r2SCAN's bands fitted to HSE06's (with spin-orbit coupling) gives Al2Sr3O6 (C2/c) (temperature: 900, bands: hse06, carriers: electrons, doping: 19) an E_CBM − E_VBM of the bands used (HSE06+SOC) of 5.07 eV.